Calculations on Ti2PbC [P63/mmc] with r2SCAN meta-GGA yield an average partial charge on titanium by Bader partitioning of 1.49 e, an average partial charge on lead by Bader partitioning of -0.82 e and an average partial charge on carbon by Bader partitioning of -2.16 e.
Calculations on InMoSn [Fddd, orthorhombic] with r2SCAN meta-GGA yield a dip position in the reflection spectrum of 540 nm and a reflectance at the dip of 46 %.
With r²SCAN+rVV10, we obtain for K3BiPu3S8 [R-3m] a μ_Pu of 4.51 Bohr magnetons.
With r²SCAN shifted to the HSE06 gap, we obtain for La3MnInS7 [P63] a direct optical absorption onset E<sub>onset</sub> at 1 μm⁻¹ of 3.15 eV, a calculated absorption threshold measured from the band-gap energy of 0.07 eV, a direct optical absorption onset E<sub>onset</sub> at 10 μm⁻¹ of 3.63 eV, an optical absorption coefficient for vertical transitions at a wavelength of 589 nm of 0.00 per μm and an ideal solar cell efficiency for a 0.5 μm thick absorber with direct absorption only of 3.0 %.
With HSE06 hybrid DFT, we obtain for Au<sub>2</sub>CoGeS<sub>4</sub> [Pmn2<sub>1</sub>, orthorhombic] (spins ferromagnetic) a calculated band gap of 1.4 eV.
With r2SCAN meta-GGA, we obtain for Mg<sub>3</sub>Rh<sub>3</sub>Zn [Cmmm, orthorhombic] a Rh 4d electron count per atom (filled states) of 8.9, an occupied Rh 4d band center relative to the Fermi level of -1.86 eV, a Zn 3d electron count per atom (filled states) of 10 and an occupied Zn 3d band center relative to the Fermi level of -6.73 eV.
With r²SCANh, we obtain for Cu<sub>8</sub>Ga<sub>7</sub>O<sub>16</sub>Si [C2/m, monoclinic] a net magnetic moment μ of 0.0 μB per atom.
With WC, we obtain for HfNb<sub>9</sub> [P4/mmm, tetragonal] a DOS near E<sub>F</sub> (about ±0.2 eV) of 1.576 states/eV per atom.
With r²SCAN+rVV10 with HSE06 band edges, we obtain for a missing As atom (v<sub>As</sub>) in AsBiSe<sub>3</sub> [P2<sub>1</sub>/m, monoclinic] (in the growth that favours it most) (remark: By its imaginary polar vibration the perfect crystal would distort at 0 K, and these numbers are for the undistorted form) a formation energy with the Fermi level at midgap of -0.04 eV.
Calculations on R-3m KLuS2(10-11) on R-3m GeSb2Te4(0001) with r²SCAN+rVV10 yield a W<sub>sep</sub> of 0.230 J m-2, a shortest interfacial contact distance of 3.32 Å and an interface dipole of -0.641 eV.
With r2SCAN meta-GGA, we obtain for the nitrogen 1s core state in Ga<sub>7</sub>InN<sub>8</sub> [Cm, monoclinic] (reference: TiN, in space group 225) a binding energy below the valence band edge of 395.63 eV, a core-level shift (CLS) of -1.54 eV, an initial-state CLS of -2.30 eV and a final-state part of the XPS binding energy shift of 0.76 eV.
With r2SCAN meta-GGA, we obtain for the C–Hf complex (C<sub>Si</sub>–Hf<sub>Si</sub>) in low quartz (silica) (remark: C_Si–Hf_Si can rearrange into a lower defect) an E<sub>b</sub> for C<sub>Si</sub> (q = +1) + Hf<sub>Si</sub> (q = 0) -> (C<sub>Si</sub>-Hf<sub>Si</sub>) (q = +1) (positive means attraction) of 0.96 eV and an E<sub>b</sub> for C<sub>Si</sub> (q = 0) + Hf<sub>Si</sub> (q = 0) -> (C<sub>Si</sub>-Hf<sub>Si</sub>) (q = 0) (positive means attraction) of 0.72 eV.
Calculations on MgSb<sub>4</sub>Te<sub>4</sub> [R-3m, rhombohedral] with r²SCAN+rVV10 yield a mass density of 5.91 g/cm^3, an energy relative to the most stable decomposition products of 31 meV atom⁻¹, a cohesive energy E<sub>c</sub> of 2.83 eV/atom and a density of states at the Fermi level of 0.02 per eV per atom.
With LDA+SOC, we obtain for GaP<sub>2</sub>Zr<sub>6</sub> [P-62m, hexagonal] (-1.5% biaxial strain in the (0001) plane) a mean atomic volume of 18 Å³/atom.
With PBEsol+DMFT, we obtain for FeGa [Pm-3m, cubic] (on the lattice of AgGa) a largest long-lived d-shell local moment in the paramagnetic state of 2.444 Bohr magnetons and a largest instantaneous d-electron local moment of 2.671 Bohr magnetons.
Calculations on LiRbS<sub>2</sub>Zn [I-4m2, tetragonal] with DD-r²SCANH with spin-orbit coupling yield a DD-r²SCANH direct–fundamental gap difference E<sub>g</sub>,dir − E<sub>g</sub> of 0.00 eV.
Calculations on K6CoF8 [R-3m] with HSE06 hybrid DFT yield a calculated minimum direct band gap of 4.67 eV.
Calculations on N<sub>3</sub>OSn<sub>4</sub>Ti<sub>8</sub> [P-3m1, trigonal] with r2SCAN meta-GGA yield a C11 of 195 GPa, a C12 of 62.5 GPa, a C13 of 129 GPa, a C33 of 240 GPa, a C44 of 85.5 GPa and a C14 of -2.9 GPa.
With r2SCAN meta-GGA, we obtain for Cd2EuP2 [No. 164] a 400–700 nm absorption cross section per volume of a sphere in water in the small-particle limit of 5.3 μm²/μm³ and a 700–1350 nm absorption cross section per volume of a sphere in water in the small-particle limit of 2.6 μm²/μm³.
Calculations on Au<sub>3</sub>Ba<sub>4</sub> [R-3m, rhombohedral] with r2SCAN meta-GGA yield a CIELAB lightness L* of 70, a CIE a* of 10, a color parameter b* of 7 and a C* (CIELAB color) of 12.
Calculations on Ag2AuSn [I-4m2] with r2SCAN meta-GGA yield a R(450 nm) of 68 %, a R(550 nm) of 65 %, a R(633 nm) of 68 % and a R(650 nm) of 68 %.
With DFT (PBEsol), we obtain for Hf<sub>2</sub>MoNi [P4/mmm, tetragonal] an E<sub>f</sub> of -0.3 eV/atom.
Calculations on Br<sub>9</sub>Cs<sub>3</sub>LiMn<sub>2</sub> [P-3m1, trigonal] with HSE06 hybrid DFT yield a largest unsigned sphere-projected magnetic moment among manganese sites of 4.34 Bohr magnetons.
Calculations on Bi<sub>3</sub>S<sub>2</sub>Se<sub>2</sub> [C2/m, monoclinic] with r2SCAN meta-GGA yield a mean atomic volume of 30 Å³/atom.
With r²SCAN + SOC, we obtain for Mo<sub>2</sub>O<sub>11</sub>V<sub>2</sub> [R-3m, rhombohedral] (remark: The undoped crystal's own electrons and holes change the coefficient by 10 μV/K or more up to 10¹⁸ per cm³ at 600 K and up to 10¹⁹ at 900 K, and the second set's often at heavier doping and lower temperature too. Those values, of which some even have their sign reversed, hang on the gap, and on giving electrons and holes the same relaxation time. r2SCAN usually makes a gap too narrow. HSE06 gives these bands a gap of 1.74 eV) a σ/τ (undoped, 600 K) of 0.0013 ×10¹⁸ per Ω m s and a σ/τ (undoped, 900 K) of 0.052 ×10¹⁸ per Ω m s.
In experiments on LaCl3 (P63/m), the density is 3.842 g/cm³ (hexagonal, 293 K) and the bulk modulus is 30.1 GPa. With r²SCAN+rVV10, we obtain for hexagonal lanthanum chloride [P6<sub>3</sub>/m, hexagonal] a shear modulus of 19.4 GPa, a Young's modulus E of 49.7 GPa, a Poisson's ratio (μ) of 0.28, a mass density of 3.87 g/cm^3, a bulk modulus under hydrostatic loading of 36.6 GPa and a universal anisotropy index A^U of 0.70.
With r2SCAN meta-GGA, we obtain for NaO<sub>2</sub>Pr [I4<sub>1</sub>/amd, tetragonal] (at 300 K) a size of cubic forces relative to harmonic forces in per cent for classical thermal motion of 18, a percentage share of four-phonon interactions in the scattering of heat-conducting phonons of 16 and a Wigner coherence term as a percentage of total κ<sub>L</sub> of 6.
Calculations on F<sub>6</sub>Hg<sub>2</sub>Ta [Cmmm, orthorhombic] with r²SCAN+rVV10 yield a mean atoms-in-molecules (AIM) basin volume for Hg of 25.8 Å^3, a mean atoms-in-molecules (AIM) basin volume for Ta of 8.6 Å^3 and a mean atoms-in-molecules (AIM) basin volume for F of 14.6 Å^3.
With r²SCAN+rVV10, we obtain for a-Si<sub>0.81</sub>Ba<sub>0.19</sub>O<sub>0.301</sub>N<sub>1.006</sub> (remark: a learned potential made the glass) a harmonic specific heat at 500 K of 0.678 J/(g K) and a harmonic specific heat at 600 K of 0.721 J/(g K).
Calculations on Br<sub>7</sub>La<sub>8</sub>Ni<sub>4</sub> [C2/m, monoclinic] with r2SCAN meta-GGA (remark: the magnetic order is undecided) yield a largest atom-resolved magnetic moment of 0.24 Bohr magnetons, a magnetisation μ<sub>0M</sub> of 0.00 T, a magnitude of the spin polarisation of the Fermi-level density of states of 0.00 % and a magnetic energy difference ΔE = E<sub>other</sub> − E<sub>FM</sub> (lowest-energy other order) of -3 meV per magnetic atom.
With r2SCAN meta-GGA, we obtain for the Cu–Zn complex (Cu<sub>Ga</sub>–Zn<sub>Ga</sub>) in gallium arsenide an E<sub>b</sub> for Cu<sub>Ga</sub> (q = 0) + Zn<sub>Ga</sub> (q = -1) -> (Cu<sub>Ga</sub>-Zn<sub>Ga</sub>) (q = -1) (positive means attraction) of -0.05 eV, an E<sub>b</sub> for Cu<sub>Ga</sub> (q = -1) + Zn<sub>Ga</sub> (q = -1) -> (Cu<sub>Ga</sub>-Zn<sub>Ga</sub>) (q = -2) (positive means attraction) of -0.23 eV and an E<sub>b</sub> for Cu<sub>Ga</sub> (q = -2) + Zn<sub>Ga</sub> (q = -1) -> (Cu<sub>Ga</sub>-Zn<sub>Ga</sub>) (q = -3) (positive means attraction) of -0.56 eV.
With r²SCAN+U, we obtain for quadruple perovskite PrCu3Mn4O12 [Im-3] a Re(ε) at 633 nm of 5.7 and an ε″(633 nm) of 3.3.